DFT results

HSE06 run on MgMnO₇P₂ in C2, No. 5 finished: calculated smallest direct band-gap energy Eg,dir = 5.71 eV